wurtz-stannite Cu2CdSiS4, F_S defect, 4b lattice site, (x, y, z) = (0.22, 0.84, 0.87), growth limit where this defect forms most easily; r2SCAN with HSE06 band edges; defect formation energy at the valence band maximum (q = +1): 0.33 eV; defect formation energy at the valence band maximum (q = -1): 4.09 eV
ZnMoF6 (C2/m); r2SCAN+U+rVV10; in-plane m_e*: 28 m_0; DOS effective mass m_d* of the conduction band: 32 m_0; conduction band effective density of states N_c at room temperature: 4.5e+21 cm⁻³; gap to the next-higher conduction band in the same spin channel: 1.14 eV; m_h: 8.7 m_0; in-plane m_h*: 5.8 m_0
NpPd2Sb (P63/mmc); r2SCAN+rVV10; V/N: 20.8 Å³ per atom
Sc3CoC4/β-Ga2O3(001) metal-semiconductor junction; r2SCAN; specific interfacial energy: -3.95 J/m²